Calculated properties

With DFT (r2SCAN), we obtain for WSc2O6 (space group No. 136) an electron mass (in the ab plane) of 4.8 m_e and an electron mass (along c) of 1.2 m_e.

With DFT (r2SCAN), we obtain for CaGeO3 (space group No. 15) an electron mass (at 12° from c) of 0.40 m_e, an electron mass (at 12° from the normal to the bc plane) of 0.48 m_e and an electron mass (along b) of 0.49 m_e.

Calculations on SrLiBS3 (space group No. 62) with DFT (r2SCAN) yield an electron mass (along b) of 0.71 m_e, an electron mass (along c) of 1.3 m_e and an electron mass (along a) of 2.1 m_e.

With r2SCAN+rVV10, we obtain for PbRbAs (space group No. 156) an electron mass (in the ab plane) of 0.24 m_e and an electron mass (along c) of 0.47 m_e.

With r2SCAN+U, we obtain for Ga4FeMgO8 (space group No. 8) an electron mass (at 6° from the normal to the ab plane) of 0.27 m_e and an electron mass (across that direction) of 0.28 m_e.

Calculations on C17H16HgO2S2 (space group No. 4) with r2SCAN+rVV10 yield an electron mass (along b) of 2.4 m_e, an electron mass (at 6° from the normal to the bc plane) of 11 m_e and an electron mass (at 6° from c) of 48 m_e.

With DFT (r2SCAN), we obtain for Ho2SmLi3S6 (space group No. 12) an electron mass (along b) of 0.44 m_e, an electron mass (along a) of 0.44 m_e and an electron mass (normal to the ab plane) of 0.55 m_e.

With DFT (r2SCAN), we obtain for VSbO5 (space group No. 15) an electron mass (at 6° from c) of 1.1 m_e, an electron mass (along b) of 1.2 m_e and an electron mass (at 6° from the normal to the bc plane) of 1.9 m_e.